DFT results

formula & space group & theory & unit-cell volume (Z = 2) [Å³] & volume per atom [Å³] \\
\hline
B$_3$N$_2$As & Imm2 & rev-vdW-DF2 & 99.72 & 8.310 \\